Simulation summary

Crystal  Symmetry  Method  Result
MnAs (manganese monoarsenide)  P63/mmc  r2SCAN meta-GGA  unit cell volume 85.68 Å³; number of atoms in the cell 4
WCo7Rh  Imm2  MACE-MPA-0 (machine-learned potential)  conventional cell volume (Z = 2) 210.8 Å³